{"compound": "AgAlP2S6", "space_group": "C2", "method": "r2SCAN+rVV10", "energy above the convex hull [meV per atom]": 0.0, "cohesive energy (E_coh) [eV/atom]": 3.78, "ρ [g cm⁻³]": 3.18}
{"compound": "In₂Bi", "space_group": "P6₃/mmc", "method": "DFT (PBEsol)", "ρ [g cm⁻³]": 8.73, "decomposition energy ΔEd (compound minus competing phases) [meV per atom]": 12, "DOS at EF [per eV per atom]": 0.47}
{"compound": "stannite-type Ag₂ZnSnS₄", "method": "HSE06, with r2SCAN's spin-orbit correction", "computed photodiode Eg [eV]": 1.32}
{"compound": "LaPt₂Al", "space_group": "R3̄m", "method": "hybrid DFT (HSE06)", "computed band-gap energy [eV]": 0.0}